ZnCaN (space group P4/nmm, no. 129) by DFT (PBEsol) → volume of the conventional unit cell 91.32 Å³, number of atoms in the cell 6, volume per atom 15.22 Å³
LiBa2Au (space group P63/mmc) by DFT (r2SCAN) → unit cell volume (8 atoms) 321.0 Å³
NbRuGe (space group P-6m2) by DFT (r2SCAN) → volume of the unit cell (3 atoms) 46.05 Å³
Ga₄Ge₂SeS (space group I4̄, no. 82) by mBEEF (remark: doubtful: the cell isn't fully relaxed) → unit-cell volume 367.3 Å³, number of formula units Z 2, volume per atom 22.95 Å³
HgCd₄S₄Se (space group Imm2, no. 44) by DFT (r2SCAN) → unit cell volume 523.5 Å³, number of formula units Z 2
InAg₂ (space group P6₃/mmc, no. 194) by DFT (PBE) → unit-cell volume (6 atoms) 117.9 Å³
Be₂TiScGe₂ (space group P6₃/mmc, no. 194) by DFT (r2SCAN) → cell volume V (12 atoms) 173.0 Å³
monoclinic Dy₂O₃ (space group C2/m, no. 12) by r2SCAN+rVV10 → unit cell volume (30 atoms) 406.2 Å³, volume per atom 13.54 Å³